r2SCAN+U predicts that NaBaUO4 in I4mm has an electron mass (in the ab plane) of 2.0 m_e. r2SCAN+U gives FeCaGe2O6 in P2_1/c, #14 an electron mass (at 5° from the normal to the ab plane) of 0.38 m_e and an electron mass (across that direction) of 0.42 m_e. r2SCAN gives Y2Te4SO14 in P-1, #2 an electron mass (at 12° from [01−1]) of 1.5 m_e, an electron mass (at 18° from [111]) of 2.4 m_e and an electron mass (at 24° from the normal to the bc plane) of 6.5 m_e. r2SCAN+rVV10 predicts that CH2N4O in P41212 has an electron mass (in the ab plane) of 4.9 m_e. r2SCAN+rVV10 predicts that C14H14ClNO5 in P21 has an electron mass (along b) of 6.2 m_e. r2SCAN+U predicts that the nickel iron niobium oxide Ni2FeNbO6 in R3, #146 has an electron mass (in the ab plane) of 43 m_e. r2SCAN gives CaIrO3-type alumina an electron mass (along a) of 0.34 m_e, an electron mass (along c) of 0.40 m_e and an electron mass (along b) of 0.42 m_e. r2SCAN+rVV10 predicts that C10H12N4O4 in P2_1, #4 has an electron mass (along a) of 4.8 m_e and an electron mass (along b) of 12 m_e.